DFT results

formula  method  unit-cell volume (8 atoms) [Å³]
CrB-type PrNi  rVV10  183.2